First-principles data

compound & space group & functional & result \\
\hline
monoclinic HfAu$_4$Zn & C2/m & HISS & cell volume V 209.2 Å³; number of atoms in the cell 12; volume per atom 17.43 Å³ \\
trigonal TiTaC$_2$ & P$\bar{3}$m1 & r2SCAN & volume of the conventional unit cell (12 atoms) 127.9 Å³ \\
Sr2Cu(SeO3)2Cl2 & P21/c & r2SCAN & conventional cell volume (26 atoms) 423.5 Å³ \\
cubic HfNiSi & F$\bar{4}$3m & PBE & volume of the conventional unit cell (12 atoms) 194.6 Å³; volume per atom 16.21 Å³ \\
monoclinic Cu$_2$Sn$_2$P$_3$Sb & C2 & PBEsol & unit cell volume 359.8 Å³; number of formula units Z 2; volume per atom 22.49 Å³ \\
orthorhombic zinc metastannate & Amm2 & LDA & volume of the conventional unit cell 158.6 Å³; number of formula units Z 2 \\
orthorhombic Ti$_3$PtN & Imma & r2SCAN & unit cell volume 272.6 Å³; number of atoms in the cell 20 \\
trigonal LiPbMoF$_6$ & P$\bar{3}$1c & r²SCAN+U & volume of the unit cell 264.8 Å³; number of atoms in the cell 18; volume per atom 14.71 Å³ \\
Au2TiAl & Fm-3m & PBEsol & cell volume V 259.4 Å³; number of atoms in the cell 16 \\
tetragonal Lu$_2$TiNbGe$_2$ & P$\bar{4}$m2 & HISS & unit cell volume 120.2 Å³; number of formula units Z 1 \\
trigonal InAl$_3$P$_3$Sb & P3m1 & rVV10 & cell volume (8 atoms) 196.7 Å³; volume per atom 24.58 Å³ \\
hexagonal RhBO$_3$ & P6$_3$/m & r2SCAN & cell volume 102.7 Å³; number of formula units Z 2 \\